Calculated properties

r²SCAN gives bulk NiGa a volume change vs. the unreacted elements of -19.8 %, a formation enthalpy ΔH_f of -69.6 kJ/mol, a formation energy relative to competing phases of 7.6 kJ/mol, an E of 140 GPa, a bulk elastic modulus of 176 GPa and a modulus of rigidity (G) of 51 GPa.